Simulation summary

TaPd (P4/nmm, #129)
functional: PBEsol+DMFT
largest paramagnetic-state d-shell local moment at long times: 0.025 μ_B
max. d-shell μ_inst: 0.820 μ_B
quasiparticle mass renormalisation: 1.008

BaYB2O6 (R-3, #148)
functional: GGA-PBEsol
ΔHf: -2.77 eV per atom